Calculated properties

Calculations on BiRh2SbTi2 [Pm, monoclinic] with r2SCAN meta-GGA yield a single-crystal elastic constant C44 of 53.9 GPa, a single-crystal elastic constant C55 of 52.5 GPa, a single-crystal elastic constant C66 of 52.7 GPa, a single-crystal elastic constant C15 of -0.1 GPa, a single-crystal elastic constant C25 of 1.9 GPa and a single-crystal elastic constant C35 of -0.9 GPa.
With r2SCAN+rVV10, we obtain for Cd(H2PO4)2·2H2O [P21/c, monoclinic] a single-crystal elastic constant C44 of 27.6 GPa, a single-crystal elastic constant C55 of 22.5 GPa, a single-crystal elastic constant C66 of 22.0 GPa, a single-crystal elastic constant C15 of -15.3 GPa, a single-crystal elastic constant C25 of -10.3 GPa and a single-crystal elastic constant C35 of -20.8 GPa.
With DFT (PBEsol), we obtain for Ba3InN3 [P63/m, hexagonal] a minimum optical phonon frequency ω_min at the Γ point (imaginary modes negative) of 68.54 cm^-1, a lattice thermal conductivity (κxx + κyy + κzz)/3 at 300 K of 1.848 W m⁻¹ K⁻¹, a κph(300 K) perpendicular to the c axis of 1.593 W m⁻¹ K⁻¹, a lattice thermal conductivity in the c direction at 300 K of 2.358 W m⁻¹ K⁻¹ and a κl,avg (300 K, no isotope scattering) of 1.851 W m⁻¹ K⁻¹.
Calculations on C24H26N4S2 [P-1, triclinic] with r2SCAN+rVV10 yield a ΔE_hull of 170 meV per atom, an E_coh per atom of 4.88 eV/atom and a density ρ of 1.42 g cm⁻³.
Calculations on Co2NiPd3 [C2/m, monoclinic] with MACE-MPA-0 (machine-learned potential) yield a minimum optical phonon frequency ω_min at the Γ point (imaginary modes negative) of 97.30 cm^-1.
Calculations on TaCoNiIr [Pmmm] with r2SCAN meta-GGA yield a magnetization M of 0.22 μB per atom.
With r2SCAN+rVV10, we obtain for a V_Mg^× center in ordered Mg0.25Cd0.75Te [I-42m, tetragonal] (magnesium chemical potential at its upper limit) an energy of formation of 3.99 eV.
Calculations on NTi4 [Cmmm, orthorhombic] with r2SCAN meta-GGA yield a formation enthalpy of -0.84 eV/atom.
With HSE06+SOC, we obtain for positive charge carriers (holes) in powellite (calcium molybdate) a thermoelectric power at 900 K and a carrier density of 1e+18 cm⁻³ of 849 μV/K, a thermoelectric power at 900 K and a carrier density of 1e+19 cm⁻³ of 651 μV/K, a thermoelectric power at 900 K and a carrier density of 1e+20 cm⁻³ of 452 μV/K and a thermoelectric power at 900 K and a carrier density of 1e+21 cm⁻³ of 254 μV/K.
With DFT (PBEsol), we obtain for PrCoSi [P4/nmm] a volume per atom of 17.5 Å³/atom.
Calculations on GaRhF6 [R-3] (at 600 K) with r2SCAN meta-GGA yield an a-axis lattice thermal conductivity of 6.9 W m⁻¹ K⁻¹, a lattice thermal conductivity along the b axis of 6.9 W m⁻¹ K⁻¹ and a κL,c of 9.9 W m⁻¹ K⁻¹.
With HSE06+SOC, we obtain for the GaAs/Al0.625Ga0.375As0.6875P0.3125 heterojunction grown on AlAs(001) an Ec(Al0.625Ga0.375As0.6875P0.3125) - Ec(GaAs) of 0.155 eV, an Ev(GaAs) - Ev(Al0.625Ga0.375As0.6875P0.3125) of 0.453 eV, a calculated Eg(GaAs) of 1.271 eV and a calculated Eg(Al0.625Ga0.375As0.6875P0.3125) of 1.880 eV.
Calculations on the (210) face of rocksalt mercury selenide (HgSe termination above HgSe) with r2SCAN meta-GGA yield a shift of the outer Hg atoms toward the vacuum, relative to the slab midplane of -0.19 Å and a shift of the outer Se atoms toward the vacuum, relative to the slab midplane of 0.08 Å.
Calculations on the (331) face of L21 Co2MnSi with r2SCAN meta-GGA yield a surface formation energy of 2.65 J/m².
Calculations on SrAgBiTe3 [P21/m] with HSE06 hybrid DFT yield a calculated minimum direct energy gap of 1.42 eV, a calculated energy gap including spin-orbit interaction of 0.51 eV and a calculated direct band gap with SOC of 0.59 eV.
Calculations on Ag4Au4SSe3 [Cm, monoclinic] with DFT-LDA (remark: doubtful: it includes the strain energy of another functional's geometry) yield an alloy formation enthalpy from the P21/m parent compounds AgAuS and AgAuSe of 4.472 meV per atom.